Computed values

1. Ti8Pt3Ag [P4/mmm]: r2SCAN energy above hull 101 meV/atom, cohesive energy 5.35 eV/atom, states at Fermi level 0.53 per eV per atom, unenhanced Sommerfeld coefficient 14.9 mJ/(mol K²), density 9.18 g/cm³, formation energy with spin-orbit coupling -0.561 eV/atom